DFT results

| formula | space group | system | functional | minimum optical phonon frequency ω_min at the Γ point (imaginary modes negative) [cm^-1] |
|---|---|---|---|---|
| CuRu₄Ta₃ | Pmmm, No. 47 | ε = +4.5% along [001], all other strain components zero | DFT (r2SCAN) | 78.34 |
| YScIn2N4 | P4mm | -1% biaxial strain in the (001) plane | SevenNet-l3i5+D3(BJ) (machine-learned potential) | 104.4 |